tetragonal Y₂Rh₂Au (space group P4/mbm) | MACE-MPA-0 (machine-learned potential) | volume of the unit cell (Z = 2): 205.7 Å³
tetragonal Mn₂FeAl₃ (space group P4/mmm) | r2SCAN | volume of the unit cell (Z = 1): 79.56 Å³
GeAs4S4 (space group I41/a) | r2SCAN+rVV10 | volume of the unit cell: 870.8 Å³ | number of atoms in the cell: 36
rhombohedral ordered AlP₀.₂₅Sb₀.₇₅ (space group R3m) | HSE06 | volume of the unit cell (hexagonal axes): 647.7 Å³ | number of atoms in the cell: 24
cubic Cs₃As₇ (space group F4̄3m) | HSE06 | volume of the unit cell: 16080 Å³ | number of atoms in the cell: 160
trigonal PdAu₂In (space group P3m1) | r2SCAN | volume of the unit cell: 72.75 Å³ | number of atoms in the cell: 4
rhombohedral SnGe₃Si₁₀ (space group R3m) | PET-MAD-S 1.6 (machine-learned potential) | volume of the unit cell (hexagonal axes, 42 atoms): 907.0 Å³ | volume per atom: 21.60 Å³
monoclinic RbAlBr₃ (space group P2₁/c) | r2SCAN | volume of the unit cell: 750.8 Å³ | number of atoms in the cell: 20